First-principles data

Calculations on a lanthanum dopant on a calcium site in CaAg2O4 (space group I4_1/a) with DD-RSH-CAM (remark: further charges may be stable) yield a transition level above valence band (+1/0) of 2.54 eV and a transition level below conduction band (+1/0) of 0.43 eV. Calculations on matlockite-structured lanthanum oxybromide (001) covered by beryllium (0001) with r²SCAN+rVV10 with HSE06 band edges yield an electron barrier of 2.65 eV.